Simulation summary

Nb4GaSiC2 in P-6m2 | DFT-r2SCAN | field gradient Vzz (C): -0.04 ×10²¹ V/m² | field gradient's asymmetry (C): 0.00
GaI5K2 in I4mm | r2SCAN+rVV10 | field gradient Vzz (K): 0.044 ×10²¹ V/m² | field gradient's asymmetry (K): 0.68 | quadrupole coupling size (K): 0.064 MHz | highest NQR line (K): 0.034 MHz | field gradient Vzz (Ga): 1.21 ×10²¹ V/m² | field gradient's asymmetry (Ga): 0.00
NdMo2SbO9 in C2/c | DFT-r2SCAN | field gradient Vzz (Sb): -40.1 ×10²¹ V/m² | field gradient's asymmetry (Sb): 0.04 | quadrupole coupling size (Sb): 526 MHz | highest NQR line (Sb): 158 MHz
Al2Cl8Pd in P2_1/c | r2SCAN+rVV10 | field gradient Vzz (Al): 2.85 ×10²¹ V/m² | field gradient's asymmetry (Al): 0.76 | quadrupole coupling size (Al): 10.1 MHz | highest NQR line (Al): 2.78 MHz
As2PtRb5 in P6_3/mmc | r2SCAN+rVV10 | field gradient Vzz (As): -6.37 ×10²¹ V/m² | field gradient's asymmetry (As): 0.00 | quadrupole coupling size (As): 47.9 MHz | highest NQR line (As): 24.0 MHz
Hf4InPd15 in P4/mmm | DFT-r2SCAN | field gradient Vzz (In): 1.54 ×10²¹ V/m² | field gradient's asymmetry (In): 0.00 | quadrupole coupling size (In): 28.7 MHz | highest NQR line (In): 4.79 MHz
Sr3TiTa2O9 in C2/m | r2SCAN+U | field gradient Vzz (Ti): 3.61 ×10²¹ V/m² | field gradient's asymmetry (Ti): 0.06 | quadrupole coupling size (Ti): 21.6 MHz | highest NQR line (Ti): 4.62 MHz
ordered K0.5Na0.5FeI4 in C2/m | r2SCAN+U+rVV10 | field gradient Vzz (K): -1.00 ×10²¹ V/m² | field gradient's asymmetry (K): 0.95 | quadrupole coupling size (K): 1.45 MHz | highest NQR line (K): 0.828 MHz | field gradient Vzz (Na): -0.132 ×10²¹ V/m² | field gradient's asymmetry (Na): 0.91
CaY5Pd6 in Immm | DFT-r2SCAN | field gradient Vzz (Ca): -0.20 ×10²¹ V/m² | field gradient's asymmetry (Ca): 0.34 | quadrupole coupling size (Ca): 0.199 MHz | highest NQR line (Ca): 0.042 MHz
Hf4NiP in P4/mcc | DFT-r2SCAN | field gradient Vzz (Hf): 7.92 ×10²¹ V/m² | field gradient's asymmetry (Hf): 0.18 | quadrupole coupling size (Hf): 646 MHz | highest NQR line (Hf): 138 MHz | field gradient Vzz (Ni): 3.16 ×10²¹ V/m² | field gradient's asymmetry (Ni): 0.00
Cl6Cu2K2Tl in C2/m | r2SCAN+U+rVV10 | field gradient Vzz (Cu): -3.70 ×10²¹ V/m² | field gradient's asymmetry (Cu): 0.18 | quadrupole coupling size (Cu): 19.7 MHz | highest NQR line (Cu): 9.88 MHz
ordered Sr0.5Ca0.5PbBr4 in P2/m | r2SCAN+rVV10 | field gradient Vzz (Sr): 2.01 ×10²¹ V/m² | field gradient's asymmetry (Sr): 0.92 | quadrupole coupling size (Sr): 14.8 MHz | highest NQR line (Sr): 2.29 MHz | field gradient Vzz (Ca): -0.52 ×10²¹ V/m² | field gradient's asymmetry (Ca): 0.88
Ag4SbTe4 in C2/m | r2SCAN+rVV10 | field gradient Vzz (Sb): 2.66 ×10²¹ V/m² | field gradient's asymmetry (Sb): 0.73 | quadrupole coupling size (Sb): 35.0 MHz | highest NQR line (Sb): 9.67 MHz
AlCa2OSr in P4/mmm | DFT-r2SCAN | field gradient Vzz (O): -0.29 ×10²¹ V/m² | field gradient's asymmetry (O): 0.00 | quadrupole coupling size (O): 0.177 MHz | highest NQR line (O): 0.053 MHz
SrCuMnSe3 in P21/m | DFT-r2SCAN | field gradient Vzz (Sr): 1.76 ×10²¹ V/m² | field gradient's asymmetry (Sr): 0.28 | quadrupole coupling size (Sr): 12.9 MHz | highest NQR line (Sr): 2.14 MHz | field gradient Vzz (Cu): -1.75 ×10²¹ V/m² | field gradient's asymmetry (Cu): 0.75
Nb4CAs2 in Pbam | DFT-r2SCAN | field gradient Vzz (C): -0.39 ×10²¹ V/m² | field gradient's asymmetry (C): 0.27 | field gradient Vzz (As): 7.21 ×10²¹ V/m² | field gradient's asymmetry (As): 0.35 | quadrupole coupling size (As): 54.2 MHz | highest NQR line (As): 27.7 MHz
MgAtBr in C2/m | r2SCAN+rVV10 | field gradient Vzz (Br): -6.03 ×10²¹ V/m² | field gradient's asymmetry (Br): 0.56 | quadrupole coupling size (Br): 45.0 MHz | highest NQR line (Br): 23.7 MHz
Cu6S8SnW in F-43m | DFT-r2SCAN | field gradient Vzz (Cu): 6.50 ×10²¹ V/m² | field gradient's asymmetry (Cu): 0.88 | quadrupole coupling size (Cu): 34.6 MHz | highest NQR line (Cu): 19.4 MHz | field gradient Vzz (Sn): 0.00 ×10²¹ V/m² | field gradient Vzz (W): 0.00 ×10²¹ V/m²
B4PrRu4 in I4_1/acd | DFT-r2SCAN | field gradient Vzz (Ru): -5.67 ×10²¹ V/m² | field gradient's asymmetry (Ru): 0.80 | quadrupole coupling size (Ru): 63.1 MHz | highest NQR line (Ru): 17.3 MHz | field gradient Vzz (B): 0.38 ×10²¹ V/m² | field gradient's asymmetry (B): 0.73
ordered LaIr2As0.5P1.5 in P-4m2 | DFT-r2SCAN | field gradient Vzz (La): 1.32 ×10²¹ V/m² | field gradient's asymmetry (La): 0.00 | quadrupole coupling size (La): 6.55 MHz | highest NQR line (La): 1.40 MHz | field gradient Vzz (As): -6.57 ×10²¹ V/m² | field gradient's asymmetry (As): 0.00
Br2IPbRb in P4/mbm | r2SCAN+rVV10 | field gradient Vzz (Rb): 2.24 ×10²¹ V/m² | field gradient's asymmetry (Rb): 0.80 | quadrupole coupling size (Rb): 7.23 MHz | highest NQR line (Rb): 3.99 MHz | field gradient Vzz (Pb): -0.69 ×10²¹ V/m² | field gradient's asymmetry (Pb): 0.00
Ca3YAs3 in P213 | DFT-r2SCAN | field gradient Vzz (Y): -0.86 ×10²¹ V/m² | field gradient's asymmetry (Y): 0.00 | field gradient Vzz (As): 5.95 ×10²¹ V/m² | field gradient's asymmetry (As): 0.24 | quadrupole coupling size (As): 44.8 MHz | highest NQR line (As): 22.6 MHz
C13H14ClNO7S in P-1 | r2SCAN+rVV10 | field gradient Vzz (N): 6.02 ×10²¹ V/m² | field gradient's asymmetry (N): 0.86 | quadrupole coupling size (N): 2.97 MHz | highest NQR line (N): 2.87 MHz | field gradient Vzz (S): 4.63 ×10²¹ V/m² | field gradient's asymmetry (S): 0.23
GaN2PZr4 in P-6m2 | DFT-r2SCAN | field gradient Vzz (N): -0.11 ×10²¹ V/m² | field gradient's asymmetry (N): 0.00 | quadrupole coupling size (N): 0.055 MHz | highest NQR line (N): 0.041 MHz